DFT results

Q: What does r2SCAN+rVV10 give for triclinic In15MnS8Se16 [P1, #1] (remark: the magnetic order is undecided)?
A: The magnetic moment per atom is 0.1 μB per atom.

Task: estimate the r2SCAN + SOC result for Sr2Mg2P3 [C2/m] (remark: The undoped crystal's own electrons and holes change the coefficient by 10 μV/K or more up to 10¹⁹ per cm³ at 900 K, and the second set's often at heavier doping and lower temperature too. Those values hang on the gap, and on giving electrons and holes the same relaxation time. r2SCAN usually makes a gap too narrow. HSE06 gives these bands a gap of 1.10 eV).
Answer: intrinsic conductivity normalised by the relaxation time τ at 600 K 0.0043 ×10¹⁸ per Ω m s and intrinsic conductivity normalised by the relaxation time τ at 900 K 0.082 ×10¹⁸ per Ω m s